Calculated properties

r2SCAN+rVV10 gives amorphous Si83Sr17 oxynitride with 67% N (remark: a learned potential made the glass) a vibrational entropy at 300 K of 1.62 k_B per atom and a zero-point energy of 101 meV/atom.